Computed values

| crystal | symmetry | theory | remark | result |
|---|---|---|---|---|
| C2FeO6Tl2 | C2/m | r2SCAN+U+rVV10 | - | energy above the convex hull 20 meV/atom; ρ 6.54 g/cc; ΔH_f (incl. SOC) -1.369 eV atom⁻¹ |
| BrI2RbSr | P4/mmm | r2SCAN+rVV10 | - | energy above the convex hull 105 meV/atom; cohesive energy (E_coh) 3.34 eV atom⁻¹; ρ 3.53 g/cc; ΔH_f (incl. SOC) -1.895 eV atom⁻¹ |
| Tl3Ge2Cl7 | I4/mmm | r2SCAN+rVV10 | - | energy above the convex hull 61 meV/atom; cohesive energy (E_coh) 3.09 eV atom⁻¹; ρ 4.88 g/cc; ΔH_f (incl. SOC) -1.010 eV atom⁻¹ |
| Ca2La2Y | P-3m1 | r2SCAN meta-GGA | - | energy above the convex hull 17 meV/atom; cohesive energy (E_coh) 3.21 eV atom⁻¹; ρ 3.77 g/cc |
| C9H10N2O4 | P-1 | r2SCAN+rVV10 | - | energy above the convex hull 300 meV/atom; cohesive energy (E_coh) 4.83 eV atom⁻¹; ρ 1.62 g/cc |
| Cl4O2OsRb2 | I4/mmm | r2SCAN+rVV10 | - | energy above the convex hull 4 meV/atom; cohesive energy (E_coh) 3.90 eV atom⁻¹; ρ 4.02 g/cc; ΔH_f (incl. SOC) -1.548 eV atom⁻¹ |
| H2ITl | Pmmn | r2SCAN+rVV10 | - | energy above the convex hull 29 meV/atom; cohesive energy (E_coh) 2.45 eV atom⁻¹; ρ 5.57 g/cc; ΔH_f (incl. SOC) -0.293 eV atom⁻¹ |
| CuNpS5Sr2 | Cmc21 | r2SCAN meta-GGA | - | energy above the convex hull 45 meV/atom; cohesive energy (E_coh) 4.72 eV atom⁻¹; ρ 5.00 g/cc; ΔH_f (incl. SOC) -1.742 eV atom⁻¹ |
| melilite-type Be2GeO7Sm2 | - | r2SCAN meta-GGA | 4f levels left out | energy above the convex hull 0.0 meV/atom; ρ 6.12 g/cc |
| Cs2V2O(PO4)2 | P-1 | r2SCAN+U | - | energy above the convex hull 52 meV/atom; ρ 3.62 g/cc |
| CuMoO4 | Cmcm | r2SCAN meta-GGA | - | energy above the convex hull 44 meV/atom; cohesive energy (E_coh) 5.09 eV atom⁻¹; ρ 4.85 g/cc |
| WMo2Te4Se2 | P3m1 | r2SCAN+rVV10 | - | energy above the convex hull 42 meV/atom; cohesive energy (E_coh) 4.35 eV atom⁻¹; ρ 7.83 g/cc; ΔH_f (incl. SOC) -0.353 eV atom⁻¹ |
| Eu2H3O9P3 | P-1 | r2SCAN meta-GGA | - | energy above the convex hull 61 meV/atom; cohesive energy (E_coh) 5.04 eV atom⁻¹; ρ 4.03 g/cc |
| Br5CsU | C2/c | r2SCAN+U | - | energy above the convex hull 39 meV/atom; ρ 4.51 g/cc |
| Fr3Sb5O9 | P31m | r2SCAN+rVV10 | - | energy above the convex hull 61 meV/atom; ρ 5.41 g/cc; ΔH_f (incl. SOC) -1.515 eV atom⁻¹ |
| C16H12O2S | P-1 | r2SCAN+rVV10 | - | energy above the convex hull 203 meV/atom; cohesive energy (E_coh) 5.25 eV atom⁻¹; ρ 1.49 g/cc |
| Cl6LiPuSn | P-31c | r2SCAN+rVV10 | - | energy above the convex hull 62 meV/atom; cohesive energy (E_coh) 3.79 eV atom⁻¹; ρ 4.03 g/cc; ΔH_f (incl. SOC) -1.919 eV atom⁻¹ |
| Al3B4O12Sn | R32 | r2SCAN meta-GGA | - | energy above the convex hull 56 meV/atom; cohesive energy (E_coh) 6.34 eV atom⁻¹; ρ 4.02 g/cc; ΔH_f (incl. SOC) -2.697 eV atom⁻¹ |
| As2Mg2Zn | Ibam | r2SCAN meta-GGA | - | energy above the convex hull 83 meV/atom; cohesive energy (E_coh) 2.66 eV atom⁻¹; ρ 4.44 g/cc |
| EuO24P6Zr4 | R-3 | r2SCAN meta-GGA | - | energy above the convex hull 0.0 meV/atom; cohesive energy (E_coh) 6.26 eV atom⁻¹; ρ 3.49 g/cc |
| BaCeN4Tc | P21/m | r2SCAN meta-GGA | - | energy above the convex hull 0.0 meV/atom; cohesive energy (E_coh) 5.46 eV atom⁻¹; ρ 5.62 g/cc |
| C30H18N4 | P-1 | r2SCAN+rVV10 | - | energy above the convex hull 251 meV/atom; cohesive energy (E_coh) 5.52 eV atom⁻¹; ρ 1.41 g/cc |
| Cl9Cs3Pu2Sr | P-3m1 | r2SCAN+U | - | energy above the convex hull 14 meV/atom; ρ 3.94 g/cc |
| ordered MgTe0.5S0.5 | P3m1 | r2SCAN+rVV10 | - | energy above the convex hull 91 meV/atom; cohesive energy (E_coh) 3.58 eV atom⁻¹; ρ 3.14 g/cc; ΔH_f (incl. SOC) -1.269 eV atom⁻¹ |
| LaO6ScTe | P-31c | r2SCAN meta-GGA | - | energy above the convex hull 7 meV/atom; cohesive energy (E_coh) 5.74 eV atom⁻¹; ρ 5.33 g/cc; ΔH_f (incl. SOC) -2.704 eV atom⁻¹ |
| Cl5HgRbZn | C2/c | r2SCAN+rVV10 | - | energy above the convex hull 19 meV/atom; cohesive energy (E_coh) 2.67 eV atom⁻¹; ρ 3.97 g/cc; ΔH_f (incl. SOC) -1.434 eV atom⁻¹ |
| Cr2NiO8Sr | R-3 | r2SCAN+U | - | energy above the convex hull 57 meV/atom; ρ 4.26 g/cc |
| FO3PSr | P21/c | r2SCAN meta-GGA | - | energy above the convex hull 0.0 meV/atom; cohesive energy (E_coh) 5.54 eV atom⁻¹; ρ 3.77 g/cc |
| GaO3Y | P63/mmc | r2SCAN meta-GGA | - | energy above the convex hull 56 meV/atom; cohesive energy (E_coh) 6.07 eV atom⁻¹; ρ 5.55 g/cc |
| Cr5CsS8 | C2/m | r2SCAN meta-GGA | - | energy above the convex hull 0.0 meV/atom; cohesive energy (E_coh) 4.14 eV atom⁻¹; ρ 3.99 g/cc |
| F6GaPd | P-1 | r2SCAN meta-GGA | - | energy above the convex hull 53 meV/atom; cohesive energy (E_coh) 3.67 eV atom⁻¹; ρ 5.00 g/cc |
| AgBr6Fr2In | Fm-3m | r2SCAN+rVV10 | - | energy above the convex hull 0.0 meV/atom; ρ 5.72 g/cc; ΔH_f (incl. SOC) -1.352 eV atom⁻¹ |